## monoclinic Hf2ZrN4 [#12], temperature: 600, bands: hse06, carriers: electrons, doping: 19
phonons at Γ and the response to a field (r²SCAN) results
static dielectric constant used in AMSET: 46.0
effective POP energy: 76 meV

## rhombohedral ordered Sn0.5Ge0.5Te [#160], temperature: 600, bands: hse06, carriers: electrons, doping: 19
phonons at Γ and the response to a field (r²SCAN+rVV10) results
static dielectric constant used in AMSET: 157.6
effective POP energy: 17 meV